{"formula": "tetragonal AgCuHgSiTe4", "sg": "I-4", "xc": "r2SCAN+rVV10", "volume of the unit cell (16 atoms) [Å³]": 467.4, "volume per atom [Å³]": 29.21}
{"formula": "TlFeO3", "sg": "R-3c", "xc": "GGA-PBE", "conventional cell volume (hexagonal axes) [Å³]": 340.5, "number of atoms in the cell": 30, "volume per atom [Å³]": 11.35}